DFT results

r2SCAN+D3(BJ) gives SrCa3SiGeO8 in C2 a cell volume V (28 atoms) of 387.5 Å³.

r2SCAN meta-GGA predicts that GaIn$_{4}$P$_{5}$ in I$\bar{4}$ has a unit cell volume (20 atoms) of 491.0 Å³.

DFT (PBEsol) gives OTi$_{3}$ in Fddd a volume of the unit cell (Z = 16) of 842.2 Å³.

DFT (PBE) gives Al$_{6}$Fe$_{2}$Ge$_{3}$Tm in P6/mmm a volume of the conventional unit cell of 203.3 Å³ and a number of atoms in the cell of 12.

DFT (PBEsol) gives Cs$_{2}$FI in P4/mbm a unit cell volume of 313.7 Å³ and a number of formula units Z of 2.

DFT (PBEsol) predicts that RbFeMo$_{2}$O$_{8}$ (rubidium iron molybdate) in P$\bar{3}$m1 has a volume of the unit cell of 209.3 Å³ and a number of formula units Z of 1.

r2SCAN meta-GGA gives CsCuF6 in R-3m a conventional cell volume (hexagonal axes) of 405.6 Å³ and a number of formula units Z of 3.

r2SCAN meta-GGA predicts that Pt$_{4}$Sb$_{4}$Ti$_{3}$ in Amm2 has a cell volume V of 469.5 Å³, a number of atoms in the cell of 22 and a volume per atom of 21.34 Å³.

DFT (PBEsol) predicts that AlCo$_{2}$GeLa$_{2}$ in P4mm has a volume of the unit cell of 121.1 Å³, a number of atoms in the cell of 6 and a volume per atom of 20.18 Å³.

r2SCANh gives CHf$_{23}$N$_{16}$O$_{23}$U in Pm a unit-cell volume of 896.6 Å³ and a number of atoms in the cell of 64.

r2SCAN meta-GGA predicts that Al$_{2}$Cs$_{4}$O$_{5}$ in Pnma has a cell volume (Z = 4) of 928.0 Å³.

r2SCAN+rVV10 gives Br$_{8}$K$_{2}$NpPu in P$\bar{1}$ a volume of the unit cell of 446.2 Å³ and a number of formula units Z of 1.

r2SCAN meta-GGA gives Hg2STe in P3m1 a volume of the unit cell of 123.2 Å³ and a number of formula units Z of 1.

DFT (PBEsol) gives Ga$_{2}$InN$_{4}$Sc in Pm a volume of the unit cell of 104.0 Å³ and a number of formula units Z of 1.

r2SCAN+D3(BJ)-ATM predicts that Ca$_{2}$F$_{7}$K$_{3}$ in I4/mmm has a unit cell volume of 424.0 Å³ and a number of formula units Z of 2.

DFT (PBE) predicts that AlGa3P3N in R3m has a cell volume V (hexagonal axes, 24 atoms) of 442.8 Å³.